C16H15 (P-1), at 1 GPa by rVV10 (remark: doubtful: the cell isn't fully relaxed) -> calculated band gap 1.10 eV
SrMnO2Br (Cmcm) by r²SCAN+U -> calculated band gap 3.48 eV
Zr2MgAl (Pmmm), on the lattice of Zr2ZnAl by DFT (r2SCAN) -> calculated band gap 0.00 eV
C9H14CdN3NaO10 (P-1) by r²SCAN+rVV10 -> calculated band gap 5.17 eV
Ba2MnRhO6 (Fm-3m) by hybrid DFT (HSE06) -> calculated band gap 0.00 eV
Bi2CuSnSe5 (Cmc21) by r²SCAN+rVV10 -> calculated band gap 0.00 eV
CaHgZnSi2 (I-4m2) by HISS -> calculated band gap 0.00 eV
KLaTaMoO6 (P1) by hybrid DFT (HSE06) -> calculated band gap 1.71 eV
SrScAlTiO6 (P21/c) by DD-r²SCANH with spin-orbit coupling -> calculated band gap 7.31 eV
NaTlSr2Br6 (R3) by hybrid DFT (HSE06) -> calculated band gap 4.88 eV
FrCr3S5 (C2/m) by hybrid DFT (HSE06) -> calculated band gap 2.00 eV
Bi2W3O12 (C2/c) by hybrid DFT (HSE06) -> calculated band gap 4.38 eV
double perovskite LiLa2NbO6 by DSH -> calculated band gap 6.30 eV
Nb4SiC2S (P-6m2) by DFT (r2SCAN) -> calculated band gap 0.00 eV
InNb4Te8 (Imm2) by r²SCAN+rVV10 -> calculated band gap 0.18 eV
In3Al2Sb2As3 (Imm2), +3% biaxial strain in the (010) plane, other dimensions held by N12 -> calculated band gap 0.00 eV
LiLaS2 (P-3m1) by SCAN0 -> calculated band gap 4.04 eV
Fr2InAmI6 (Fm-3m) by hybrid DFT (HSE06) -> calculated band gap 0.00 eV
MgGa (R-3m) by PBEsol+SOC -> calculated band gap 0.00 eV
CaWO4 (I41/a), -0.75% biaxial strain in the (001) plane by v2-sregTM -> calculated band gap 4.32 eV
Mg2Zn3CdS2Se4 (P1), -1.5% biaxial strain in the (100) plane by r²SCAN+SOC -> calculated band gap 2.29 eV
CaAg5Si (P4/mmm) by SCAN -> calculated band gap 0.00 eV
CsYFeCl6 (C2) by hybrid DFT (HSE06) -> calculated band gap 3.86 eV
Sc6O5N (C2/m) by DFT (r2SCAN) -> calculated band gap 0.00 eV
LiSrP (P-6m2) by DFT (LDA) -> calculated band gap 0.66 eV
In2AlAs3 (P-3m1) by DFT (PBEsol) -> calculated band gap 0.00 eV
CaFe2O4-type BaLa2O4 by hybrid DFT (HSE06) -> calculated band gap 4.54 eV
CaBi2O4 (C2/m) by DD-RSH-CAM with spin-orbit coupling -> calculated band gap 3.66 eV
Ta2WMoN4 (Amm2) by PBEsol+DMFT -> calculated band gap 0.00 eV
Rb2MnInI6 (P-1) by hybrid DFT (HSE06) -> calculated band gap 0.00 eV
ordered Mg0.5Zn0.5Pt3 (Fm-3m) by hybrid DFT (HSE06) -> calculated band gap 0.00 eV
Ni2GaGeO6 (R3) by hybrid DFT (HSE06) -> calculated band gap 1.46 eV